Calculations on Er2MgSe4 (Fd-3m) with HSE06 (remark: 4f levels left out) yield a calculated band gap of 2.18 eV.
Calculations on 3R-tantalum disulfide with MS-PBEl yield a calculated band gap of 0.00 eV.
Calculations on FeNpI6 (P-31m) with HSE06 yield a calculated band gap of 1.81 eV.
Calculations on Au3Sn3Sb (P21/m) with r²SCAN yield a calculated band gap of 0.00 eV.
Calculations on RbAuThTe3 (Cmcm) with HSE06 yield a calculated band gap of 1.54 eV.
Calculations on SrCuGe (I41md) with HSEsol yield a calculated band gap of 0.00 eV.
Calculations on MnIn(BO3)2 (P-1) with GW (G0W0@r2SCAN) yield a calculated band gap of 3.00 eV.
Calculations on Ni4Sb3Te5 (R3) with r²SCAN yield a calculated band gap of 0.00 eV.
With r²SCAN, we obtain for B2NP (P3m1) (+3% biaxial strain in the (11-20) plane) a calculated band gap of 0.47 eV.
Calculations on Cu2ZrTe3 (P21/m) with HSE06 yield a calculated band gap of 0.41 eV.
Calculations on RbUZrTe5 (Pmma) with HSE06 yield a calculated band gap of 0.00 eV.
Calculations on Na26GaNb7O32 (P1) with HSE06 yield a calculated band gap of 4.61 eV.